DFT results

Formula	Symmetry	Theory	Remark	Result
SO2 (sulfur dioxide)	Ima2, #46	PET-MAD-S 1.6 (machine-learned potential)	-	unit cell volume 555.7 Å³; number of formula units Z 8
SrPdNiZn	R3m	PBEsol	-	unit-cell volume (hexagonal axes, 12 atoms) 242.1 Å³
K1 Sb2 Sc2	I4/mmm, #139	r2SCAN+rVV10	-	volume of the conventional unit cell (Z = 2) 330.3 Å³
Cl4 H4 O4 S2	P21, #4	r2SCAN+D4	-	volume of the unit cell 519.7 Å³; number of atoms in the cell 28
As1 Ca2 N1 Zn1	Fmmm, #69	HSE06	-	unit cell volume (40 atoms) 736.0 Å³
Ge4 Hf1 Mo1	C2/m, #12	HSE06	-	volume of the unit cell 195.6 Å³; number of atoms in the cell 12
Al3 Co1 Hf2	P63/mmc, #194	r2SCAN	-	unit cell volume (Z = 2) 193.3 Å³; volume per atom 16.11 Å³
Au1 La3	Pnma, #62	r2SCAN	-	conventional cell volume 540.6 Å³; number of formula units Z 4
ZrPtS4	P2/m	rVV10	-	unit cell volume (6 atoms) 126.8 Å³
Ge2 Si1 Sn1	R3m, #160	PET-MAD-S 1.6 (machine-learned potential)	-	unit cell volume (hexagonal axes) 300.0 Å³; number of formula units Z 3
Ca1 Cd1 Cu4	F-43m, #216	HSE06	-	cell volume (Z = 4) 388.0 Å³; volume per atom 16.17 Å³
V3W3N4	P4mm	PBEsol	-	unit cell volume 102.4 Å³; number of formula units Z 1
Fe5CoGa2	Pbam	PBEsol	-	cell volume (16 atoms) 185.3 Å³
α-bismuth selenide	-	r2SCAN+D4	-	cell volume (hexagonal axes, 15 atoms) 440.4 Å³
Nb1 Se6 Sn3 Ta2	P-62m, #189	LDA	-	cell volume V 267.6 Å³; number of atoms in the cell 12
Mg3 Se1 Te5 Zn3	P31m, #157	AM05	-	cell volume V (12 atoms) 357.0 Å³; volume per atom 29.75 Å³
Na2 O11 Ta4	R-3c, #167	HSEsol	-	cell volume (hexagonal axes) 1201 Å³; number of formula units Z 6
Cd4 Cu15 Mg6 O30 Sb5	P-1, #2	r2SCAN+rVV10	-	unit cell volume 746.4 Å³; number of formula units Z 1
Co1 Ni3 Sn4	P-3m1, #164	r2SCAN	-	conventional cell volume (8 atoms) 135.6 Å³
C7H6ClN5	P21/c, #14	r2SCAN+rVV10	-	unit cell volume 810.9 Å³; number of formula units Z 4
Fe2 O12 Te3	P21/c, #14	HSE06	not the ground state	conventional cell volume (Z = 4) 1060 Å³; volume per atom 15.58 Å³
Fe1 Ni3 Si8	Cmmm, #65	r2SCAN	-	unit cell volume (Z = 2) 306.4 Å³
Au3 Nb1 Pd12	P4/mmm, #123	r2SCAN	-	conventional cell volume (16 atoms) 247.8 Å³
cesium-I	-	r2SCAN0	-	volume of the unit cell 249.6 Å³; number of atoms in the cell 2